First-principles data

formula, space group, method, result
In4GeBi2S, I-42m, DFT-LDA, volume of the unit cell 503.6 Å³; number of atoms in the cell 16
SiGe, P3m1, SevenNet-l3i5 (machine-learned potential), conventional cell volume 131.4 Å³; number of formula units Z 3; volume per atom 21.90 Å³
C8H4N2S2, P21/c, r²SCAN+D4, unit cell volume 370.9 Å³; number of formula units Z 2
Mg4ZnSSe4, P1, r²SCAN, unit-cell volume 247.2 Å³; number of formula units Z 1; volume per atom 24.72 Å³